{"compound": "MgGa2SeS2Te", "space_group": "P1", "method": "rMS-RPBEl", "unit cell volume (7 atoms) [Å³]": 186.1, "volume per atom [Å³]": 26.59}